Calculated properties

Compound; Symmetry; System; Functional; Remark; Result
LaPt₄Zn₆; No. 187; -; DFT (r2SCAN); -; "unscreened plasma energy of the conduction electrons 4.11 eV; smallest eigenvalue of the unscreened plasma frequency tensor 3.01 eV; lowest plasmon energy 8.36 eV; quasi-static Q_LSPR (−ε_1/ε_2) at 633 nm 0.68; solar absorptivity of the opaque material 29 %; visible transmittance T_vis at a film thickness of 10 nm 26 %"
Mg2Pd9Sn; P4/mmm; -; DFT (r2SCAN); -; worst-axis resistivity scaling figure of merit ρ_0 × λ 13.2 ×10⁻¹⁶ Ω m²
Nb₂O₅ (100) grown on BiTaO₄ (010); -; -; r²SCAN+rVV10; -; "work of separation per unit area 1.04 J m⁻²; shortest interatomic distance across the interface 2.15 Å; interface dipole 2.13 eV"
Ba₃O₇Ti₂; No. 42; titanium vacancy; r²SCAN with HSE06 band edges; further charges may be stable; "ZPL (e⁻ capture at q = -3) 2.16 eV; relaxation energy E_rel (electron capture, initial charge -3) 0.70 eV; average vibrational quantum for electron capture by a centre of charge -3 39 meV; Huang–Rhys factor S (lower bound, electron capture, q = -3) 17.7; classical barrier height E_b for radiationless electron capture at defect charge -3 0.77 eV; photoluminescence peak energy for radiative recombination of a conduction-band electron with the defect in charge state -3 1.47 eV"
Al₃As₂InN₂; No. 156; -; hybrid DFT (HSE06); without LO-TO splitting; highest Γ-point phonon frequency 702 cm^-1
ZrTaSi; I4/mmm; -; PET-OMAD-S (machine-learned potential); -; min. optical phonon freq. at Γ (imag. as negative) 135.6 cm^-1
BrCl₂I; No. 2; -; HISS+SOC; -; theoretical E_g 2.91 eV
Ba₃O₉Te₂; No. 194; antimony dopant on a tellurium site; r²SCAN with HSE06 band edges; -; "N_unpaired (q = 0) 1; N_unpaired (q = -1) 0.00"
alpha-BiO₆Pb₂V; -; -; r²SCAN+rVV10; -; enthalpy of formation -1.84 eV per atom
Co3Ni3C; P-3m1; double counting: fixed, bands: r2scan, kelvin: 600; r²SCAN+DMFT at 600 K with a fixed double counting, paramagnetic; -; "paramagnetic DMFT band gap 0.0 eV; largest long-lived local moment along one axis in paramagnetic DMFT 0.70 Bohr magnetons; largest instantaneous local magnetic moment along one axis from DMFT 1.57 Bohr magnetons"
ScAuZn; P-62m; -; DFT (r2SCAN); -; "magnitude of C_Q(Zn) 6.15 MHz; highest ν_NQR(Zn) 1.63 MHz"
BaSi4O9; P-6c2; Cl on O's site, site 12l at 0.11 0.44 0.11, in the growth that favours it most; r²SCAN with HSE06 band edges; -; "formation energy (charge 0, Fermi level at VBM) 4.21 eV; formation energy (charge -1, Fermi level at VBM) 8.23 eV"
CoMnAlO4; Imma; -; r²SCAN+U; -; volume 10.1 A^3/atom
Fe₃Ni; No. 123; -; DFT (r2SCAN); -; bulk modulus 191 GPa
CdP2; I4122; S on P's site, in the growth that favours it most; r²SCAN with HSE06 band edges; -; defect formation energy at mid-gap 1.20 eV
Im-3m K(110) on P-3m1 Ge2As2Te5(0001); -; -; r²SCAN+rVV10; -; "shortest interatomic distance across the interface 3.36 Å; interface dipole -1.70 eV"